Calculated properties

Crystal; Space group; Theory; Result
HfV2N; P4/nmm; GGA-PBEsol; volume of the unit cell (8 atoms) 100.1 Å³
Cu7Fe; I4/mmm; GGA-PBEsol; "unit cell volume 183.7 Å³; number of atoms in the cell 16; volume per atom 11.48 Å³"
Al(CN2)(NH2); I212121; GGA-PBE; volume of the unit cell (28 atoms) 457.0 Å³
cubic Laves phase LuAl2; -; r2SCAN+rVV10; "unit cell volume 453.8 Å³; number of atoms in the cell 24"
SrPdAuSi2; F222; PET-OMat-S (machine-learned potential); volume of the conventional unit cell (20 atoms) 388.9 Å³
InGa2PAs2; Imm2; GGA-PBEsol; "volume of the unit cell 281.8 Å³; number of atoms in the cell 12"
Zr2Ni2In; P4/mbm; r²SCAN; "volume of the conventional unit cell 171.2 Å³; number of atoms in the cell 10"
PmScS3; Pnma; r²SCAN; "unit cell volume 441.0 Å³; number of formula units Z 4"
Ga2B2N3As; P3m1; rev-vdW-DF2; unit cell volume (8 atoms) 102.0 Å³
In4GaAsSb4; R-3m; LDA; "conventional cell volume (hexagonal axes) 754.0 Å³; number of atoms in the cell 30"
LiSrScBr6; P-31c; r2SCAN+rVV10; "cell volume 535.7 Å³; number of formula units Z 2"
PbCuScS3; C2/m; r²SCAN; unit cell volume (24 atoms) 515.0 Å³